Simulation summary

We ran r2SCAN on PdCd3 [P6_3/mmc, #194] and found that its volume of the unit cell is 160.6 Å³ and its number of atoms in the cell is 8.

We ran r2SCAN+rVV10 on Na2Ba4O5 [P-1, #2] and found that its volume of the unit cell (Z = 1) is 211.3 Å³ and its volume per atom is 19.21 Å³.

We ran SevenNet-l3i5 (machine-learned potential) on W4VN5 [I4/m, #87] and found that its volume of the unit cell is 202.1 Å³ and its number of atoms in the cell is 20.

We ran r2SCAN+rVV10 on Ag2HgGeSeS3 [P1, #1] and found that its volume of the unit cell (Z = 1) is 184.8 Å³.

We ran PBEsol on Cu [I4/mmm, #139] and found that its volume of the unit cell (2 atoms) is 22.99 Å³ and its volume per atom is 11.49 Å³.

When W3Mo2 [R-3m, #166] is calculated with PET-MAD-S 1.6 (machine-learned potential), the volume of the unit cell (hexagonal axes) is 238.4 Å³ and the number of formula units Z is 3.

We ran PBEsol on LaY2Ag3 [P4/mmm, #123] and found that its volume of the unit cell (Z = 1) is 144.0 Å³.

We ran r2SCAN on RbKPd2F6 [P4/mmm, #123] and found that its volume of the unit cell is 156.9 Å³ and its number of atoms in the cell is 10.

When Hf2NbSe2Te4 [P3m1, #156] is calculated with LDA, the volume of the unit cell is 228.2 Å³, the number of formula units Z is 1 and the volume per atom is 25.35 Å³.

When ordered YTe0.75S0.25 [R-3m, #166] is calculated with r2SCAN+rVV10, the volume of the unit cell (hexagonal axes, 24 atoms) is 644.6 Å³.

When La5P4Sb [C2/m] is calculated with PET-OMat-S (machine-learned potential), the volume of the unit cell is 581.3 Å³ and the number of atoms in the cell is 20.

When GeIrS [P2_1/c, #14] is calculated with r2SCAN+rVV10, the volume of the unit cell is 197.3 Å³, the number of atoms in the cell is 12 and the volume per atom is 16.44 Å³.

When ordered NiGe0.25Si0.75 [P2_1/m, #11] is calculated with PBE, the volume of the unit cell is 201.7 Å³ and the number of atoms in the cell is 16.

We ran PBEsol on SrPtSb [P-6m2, #187] and found that its volume of the unit cell is 78.31 Å³ and its number of formula units Z is 1.

When In2B2NAs3 [Amm2, #38] is calculated with PBEsol, the volume of the unit cell (Z = 2) is 280.7 Å³.

When Hf3Te [I-4, #82] is calculated with HSE06, the volume of the unit cell (Z = 8) is 706.0 Å³.

We ran SevenNet-0 (machine-learned potential) on PdMg5 [P-62m, #189] and found that its volume of the unit cell (6 atoms) is 118.7 Å³.

We ran r2SCAN on LiGdO2 [Pnma, #62] and found that its volume of the unit cell is 206.7 Å³, its number of atoms in the cell is 16 and its volume per atom is 12.92 Å³.

When C10H6O2 [P-1, #2] is calculated with HSE06+D3, the volume of the unit cell (36 atoms) is 365.4 Å³.

We ran PET-OMat-S+D3(BJ) (machine-learned potential) on Ca2SbN3 [C2/c, #15] and found that its volume of the unit cell (24 atoms) is 380.8 Å³.

When Heusler Ni2CuSn is calculated with PET-OMat-S (machine-learned potential), the volume of the unit cell (Z = 4) is 212.8 Å³ and the volume per atom is 13.30 Å³.

We ran r2SCAN on Sr3Cr2Re2O12 [R3m] and found that its volume of the unit cell (hexagonal axes, Z = 3) is 689.1 Å³ and its volume per atom is 12.09 Å³.

When Ni2Be2P [P3m1] is calculated with r2SCAN, the volume of the unit cell is 102.2 Å³ and the number of formula units Z is 2.

We ran OFR2 on ScVB4 [P6/mmm] and found that its volume of the unit cell (Z = 1) is 52.62 Å³.